First-principles data

Compound, Symmetry, Functional, Result
Lu5Cu4Zr10N20, Cm, DFT (r2SCAN), volume of the conventional unit cell (78 atoms) 996.8 Å³
purple plague (AuAl2), Fm-3m, revPBE, volume of the conventional unit cell (12 atoms) 227.8 Å³
Ca2Ga3Al, Cm, hybrid DFT (HSE06), volume of the conventional unit cell (12 atoms) 259.6 Å³; volume per atom 21.63 Å³
Cs6H5I, C2/m, r2SCAN+rVV10, volume of the conventional unit cell 865.0 Å³; number of formula units Z 2
HfSe6Ta2, C2/m, r2SCAN+rVV10, volume of the conventional unit cell (Z = 2) 414.7 Å³
AgPd, I41/amd, WC, volume of the conventional unit cell 125.6 Å³; number of atoms in the cell 8; volume per atom 15.70 Å³
NiPdPt5Sn, Pmmm, DFT (r2SCAN), volume of the conventional unit cell 122.0 Å³; number of atoms in the cell 8
Rh3V13, Amm2, DFT (r2SCAN), volume of the conventional unit cell (32 atoms) 422.4 Å³; volume per atom 13.20 Å³
Ta2MoN3, Pmc21, PET-MAD-S 1.6 (machine-learned potential), volume of the conventional unit cell 134.3 Å³; number of atoms in the cell 12
Ag4InLa2Sn3, P-4m2, DFT (r2SCAN), volume of the conventional unit cell 244.7 Å³; number of atoms in the cell 10
F7FeMgNa2 weberite, -, r2SCAN+U, volume of the conventional unit cell 546.9 Å³; number of atoms in the cell 44; volume per atom 12.43 Å³
Ir2HgGa, Fm-3m, TM, volume of the conventional unit cell 246.8 Å³; number of formula units Z 4
Au2Ga2Pd3, C2/m, PET-OMAD-S (machine-learned potential), volume of the conventional unit cell 217.8 Å³; number of atoms in the cell 14; volume per atom 15.56 Å³
Ag4La5Rh, P4/mmm, DFT (r2SCAN), volume of the conventional unit cell 266.9 Å³; number of atoms in the cell 10
In6Ni3Pd, P3m1, DFT (PBEsol), volume of the conventional unit cell (10 atoms) 179.1 Å³
Ni2Sn, Fd-3m, BEEF-vdW, volume of the conventional unit cell (24 atoms) 349.3 Å³
GaGeMn2Y, I4mm, DFT (r2SCAN), volume of the conventional unit cell 181.4 Å³; number of formula units Z 2
Cu2S3SeSiZn, P1, DFT (r2SCAN), volume of the conventional unit cell 149.4 Å³; number of formula units Z 1; volume per atom 18.67 Å³
Ag6Al3GaSr2, P-6m2, MACE-MPA-0 (machine-learned potential), volume of the conventional unit cell 258.0 Å³; number of formula units Z 1
MgCuO2, Cm, SevenNet-l3i5 (machine-learned potential), volume of the conventional unit cell (Z = 6) 285.1 Å³
MgRh2In, Fm-3m, DFT (LDA), volume of the conventional unit cell 240.4 Å³; number of formula units Z 4
ordered TiS0.5Se1.25Te0.25, P3m1, BEEF-vdW, volume of the conventional unit cell 285.8 Å³; number of atoms in the cell 12; volume per atom 23.81 Å³
3R-molybdenum(IV) sulfide, R3m, DFT (LDA), "volume of the conventional unit cell (hexagonal axes, Z = 3) 151.8 Å³"
ErGePd, Imm2, DFT (PBE), volume of the conventional unit cell (Z = 4) 232.2 Å³